Computed values

Calculations on LaPtAu2 (C2/c) with DFT (PBEsol) yield a volume of the unit cell of 334.5 Å³ and a number of atoms in the cell of 16.
With vdW-DF3-opt2, we obtain for m-lithium metazirconate a volume of the unit cell of 241.9 Å³ and a number of atoms in the cell of 24.
With r2SCAN meta-GGA, we obtain for cubic ZrAuCu$_4$ (F$\bar{4}$3m) a volume of the unit cell (24 atoms) of 331.3 Å³.
With DFT (PBEsol), we obtain for InAlAsSb (P3m1) a volume of the unit cell of 228.2 Å³ and a number of formula units Z of 2.
With MACE-MPA-0 (machine-learned potential), we obtain for K2NiF4-type C2S a volume of the unit cell (14 atoms) of 152.9 Å³.
With PET-OMat-S (machine-learned potential), we obtain for rhombohedral Ba$_2$SbTaS$_6$ (R$\bar{3}$) a volume of the unit cell (hexagonal axes, 30 atoms) of 775.4 Å³.
Calculations on CaCd2ZnSe4 (R3m) with r2SCAN+D3(BJ) yield a volume of the unit cell (hexagonal axes) of 677.6 Å³ and a number of formula units Z of 3.
Calculations on orthorhombic Ca$_3$Zn$_4$As$_4$ (Immm) with PET-OMAD-S (machine-learned potential) yield a volume of the unit cell of 440.3 Å³, a number of atoms in the cell of 22 and a volume per atom of 20.01 Å³.
With r2SCAN meta-GGA, we obtain for orthorhombic Ba$_2$Pd$_4$Ag$_3$In$_3$ (Pmm2) a volume of the unit cell (Z = 1) of 271.6 Å³.
With rev-vdW-DF2, we obtain for orthorhombic Hg(NH$_2$)Br (Pmma) a volume of the unit cell (Z = 2) of 166.7 Å³.
With r2SCAN+rVV10, we obtain for AmS2I2 (P-1) a volume of the unit cell of 334.9 Å³ and a number of atoms in the cell of 10.
With DFT (PBEsol), we obtain for tetragonal Cd$_2$ZnSeTe$_2$ (I$\bar{4}$m2) a volume of the unit cell of 361.1 Å³ and a number of atoms in the cell of 12.
Calculations on Ti3SnC (P4/mbm) with r2SCAN+SOC yield a volume of the unit cell (Z = 2) of 151.4 Å³ and a volume per atom of 15.14 Å³.
With r2SCAN+SOC, we obtain for BaAuGaGe2 (I-4m2) a volume of the unit cell of 226.8 Å³ and a number of formula units Z of 2.
With r2SCAN meta-GGA, we obtain for rhombohedral BaSrICl$_3$ (R3m) a volume of the unit cell (hexagonal axes) of 638.6 Å³ and a number of atoms in the cell of 18.
Calculations on trigonal TaHfInC (P$\bar{3}$m1) with HSE06 hybrid DFT yield a volume of the unit cell (Z = 2) of 132.0 Å³.